With r2SCAN+U shifted to the HSE06 gap, we obtain for CrTa₂O₆ in P1̄ a calculated optical absorption onset relative to Eg of 0.11 eV, a lowest photon energy with direct absorption coefficient α_dir ≥ 10 μm⁻¹ of 1.44 eV, a linear absorption coefficient (direct transitions, 589 nm) of 17 per μm and a theoretical maximum power conversion efficiency of a 0.5 μm thick solar cell from direct absorption of 30.1 %. With r²SCAN, we obtain for tetragonal Mn2B in I4/mcm a maximum local moment m_max of 2.61 Bohr magnetons, a magnetization of 0.03 T and a magnitude of the spin polarization at the Fermi level of 39 %. Calculations on Y2ZnGa3 in P3m1 with r²SCAN yield a 4p orbital population per Ga atom (occupied states) of 2.5 and a barycentre of the filled part of the Ga 4p band referenced to the Fermi energy of -2.80 eV. With r²SCAN, we obtain for Lu₂Ge₂O₇ in P4₁2₁2 (at 300 K) a wavenumber below which modes carry 50% of the heat in a polycrystal with 100 nm grains of 62 cm^-1 and a wavenumber below which modes carry 90% of the heat in a polycrystal with 100 nm grains of 122 cm^-1.